[r2SCAN+rVV10] sodium fluoride in F-43m, No. 216: unit-cell volume (8 atoms) = 127.0 Å³
[CHGNet 0.3.0 (machine-learned potential)] Ta5O12 in C2, No. 5 (remark: doubtful: it relaxed to a cell whose proportions differ from the given one's by over 8%): unit-cell volume = 557.3 Å³, number of atoms in the cell = 34
[r2SCAN+U] MgZnMnF6 in P-31c, No. 163: unit cell volume (Z = 2) = 210.8 Å³
[r2SCAN] Hf2O in Pnnm, No. 58: unit cell volume = 91.44 Å³, number of atoms in the cell = 6